Formula, Space group, Theory, Calculated part of the gap that surface states fill [eV], Calculated reach of filled surface states into the gap [eV], Calculated reach of empty surface states into the gap [eV]
zinc aluminate spinel, No. 227, a search for surface states (r2SCAN), 1.15, 0.45, 0.70